First-principles data

Task: estimate the rMS-RPBEl result for the Au-In-Bi compound Au$_{2}$In$_{2}$Bi (P-3m1).
Answer: cell volume (5 atoms) 124.8 Å³ and volume per atom 24.96 Å³